DFT results

Compound & Symmetry & Functional & Bulk modulus [GPa] \\
\hline
CaCuZn₄ & P6̄m2, hexagonal & DFT (PBEsol) & 80 \\